First-principles data

We ran r2SCAN on CdAg2Zn (C2/m) and found that its cell volume is 137.6 Å³ and its number of formula units Z is 2.